| compound | space group | theory | volume of the unit cell [Å³] | number of atoms in the cell |
|---|---|---|---|---|
| monoclinic MgSn2HgTe4 | #10 | PBEsol | 230.5 | 8 |